DFT results

Ta4FePt [P4/mcc] by r²SCAN => modulus of the Fe atomic spin moment with SO coupling 1.39 μB, total spin mag. moment incl. SO coupling 0.79 μB per formula unit
Rb₃Pb₂US₆ [C2/m] by r2SCAN+rVV10 => modulus of the U atomic spin moment with SO coupling 1.10 μB, total spin mag. moment incl. SO coupling 0.93 μB per formula unit
MnNi₂AuN [P4/mmm] by r²SCAN => modulus of the Mn atomic spin moment with SO coupling 3.28 μB
W₂CoPt₈ [C2/m] by r²SCAN => modulus of the Co atomic spin moment with SO coupling 2.20 μB, total spin mag. moment incl. SO coupling 2.28 μB per formula unit
Li₂Ca₂IrO₆ [C2/m] by r²SCAN => modulus of the Ir atomic spin moment with SO coupling 1.14 μB, modulus of the O atomic spin moment with SO coupling 0.17 μB
HgMn₅Br₁₂ [C2/m] by r2SCAN+U+rVV10 => modulus of the Mn atomic spin moment with SO coupling 4.57 μB, total spin mag. moment incl. SO coupling 5.00 μB per formula unit
Fe₃Te₄ [R3̄] by r²SCAN => modulus of the Fe atomic spin moment with SO coupling 2.70 μB, total spin mag. moment incl. SO coupling 7.33 μB per formula unit
fluorite neptunium(IV) oxide by r²SCAN => modulus of the Np atomic spin moment with SO coupling 2.56 μB, total spin mag. moment incl. SO coupling 2.87 μB per formula unit
FrCr(CO₃)₂ [R3̄] by r2SCAN+U => modulus of the Cr atomic spin moment with SO coupling 2.47 μB, total spin mag. moment incl. SO coupling 3.00 μB per formula unit
RbIrIO₆ [P312] by r²SCAN => modulus of the Ir atomic spin moment with SO coupling 0.41 μB, total spin mag. moment incl. SO coupling 0.94 μB per formula unit
CaPbCu₂F₈ [I4̄] by r²SCAN => modulus of the Cu atomic spin moment with SO coupling 0.76 μB
Rb3Hg2NiCl9 [P-3m1] by r2SCAN+U+rVV10 => modulus of the Ni atomic spin moment with SO coupling 1.64 μB
BaCuMnTe₃ [Cmcm] by r2SCAN+rVV10 => modulus of the Mn atomic spin moment with SO coupling 4.27 μB, total spin mag. moment incl. SO coupling 4.18 μB per formula unit
UNpSbN₂ [I4mm] by r²SCAN => modulus of the U atomic spin moment with SO coupling 1.01 μB, modulus of the Np atomic spin moment with SO coupling 2.57 μB
Mn₄SnTe₈ [R3̄m] by r2SCAN+rVV10 => modulus of the Te atomic spin moment with SO coupling 0.17 μB, total spin mag. moment incl. SO coupling 14.31 μB per formula unit
CoPt₈ [I4/mmm] by r²SCAN => modulus of the Co atomic spin moment with SO coupling 2.30 μB, modulus of the Pt atomic spin moment with SO coupling 0.15 μB, total spin mag. moment incl. SO coupling 3.37 μB per formula unit
Mn2Co2NiPtAl2 [P-4m2] by r²SCAN => modulus of the Mn atomic spin moment with SO coupling 3.45 μB, modulus of the Co atomic spin moment with SO coupling 1.40 μB, modulus of the Ni atomic spin moment with SO coupling 0.66 μB, modulus of the Pt atomic spin moment with SO coupling 0.21 μB, total spin mag. moment incl. SO coupling 10.02 μB per formula unit
Mg2Co2Sn [P4/mbm] by r²SCAN => modulus of the Co atomic spin moment with SO coupling 1.52 μB
BaCuIrO5 [C2/c] by r2SCAN+U => modulus of the Cu atomic spin moment with SO coupling 0.57 μB, modulus of the Ir atomic spin moment with SO coupling 0.89 μB
CsPaCl₅ [C2/c] by r2SCAN+rVV10 => modulus of the Pa atomic spin moment with SO coupling 0.84 μB
RbTl₂ReF₈ [P2/m] by r²SCAN => modulus of the Re atomic spin moment with SO coupling 0.87 μB
Rb2PuO2F4 [C2/m] by r2SCAN+U => modulus of the Pu atomic spin moment with SO coupling 1.53 μB, total spin mag. moment incl. SO coupling 1.87 μB per formula unit
TiMn₂Pt₉ [P4/mmm] by r²SCAN => modulus of the Mn atomic spin moment with SO coupling 4.09 μB, total spin mag. moment incl. SO coupling 9.42 μB per formula unit
Na₂MnThSe₄ [P2/m] by r2SCAN+rVV10 => modulus of the Mn atomic spin moment with SO coupling 4.49 μB